D03 GaFe3 in #225
functional: PBE
conventional cell volume: 190.8 Å³
number of formula units Z: 4

K2SeSO8 in #1
functional: HSE06
remark: doubtful: it relaxed to a cell whose proportions differ from the given one's by over 8%
unit cell volume (12 atoms): 206.9 Å³
volume per atom: 17.24 Å³

CuCo2Ti3 in #123
functional: PBEsol
unit cell volume (6 atoms): 78.47 Å³

VPbAsO6 in #149
functional: r2SCAN+rVV10
unit cell volume (Z = 1): 113.2 Å³

ZrAsSe in #71
functional: optB88-vdW
cell volume V: 250.5 Å³
number of formula units Z: 4

Co2Be2H in P4/mmm
functional: r2SCAN
cell volume V (Z = 1): 37.15 Å³

Mo31ZrS64 in #187
functional: r2SCAN+rVV10
unit cell volume (Z = 1): 1739 Å³

SrBa3O4 in #65
functional: LDA
volume of the unit cell: 306.6 Å³
number of atoms in the cell: 16

WMoO6 in Cmm2
functional: SevenNet-l3i5 (machine-learned potential)
unit cell volume: 466.2 Å³
number of formula units Z: 4

MgO in Fm-3m
functional: PBEsol+D3
volume of the unit cell: 74.71 Å³
number of atoms in the cell: 8

LuSeCl in Pmmn
functional: LDA
cell volume V (Z = 2): 152.5 Å³

Al3N2As in #156
functional: rev-vdW-DF2
cell volume V: 83.58 Å³
number of formula units Z: 1
volume per atom: 13.93 Å³

Fe3Si in #225
functional: MS2
unit cell volume: 170.7 Å³
number of formula units Z: 4

AuPbO2 in #2
functional: vdW-DF-cx
conventional cell volume: 134.7 Å³
number of formula units Z: 2

HgSiO3 in #12
functional: MACE-MPA-0+D3(BJ) (machine-learned potential)
volume of the conventional unit cell (20 atoms): 260.9 Å³

HfMgAs2 in #166
functional: r2SCAN
unit-cell volume (hexagonal axes): 246.3 Å³
number of formula units Z: 3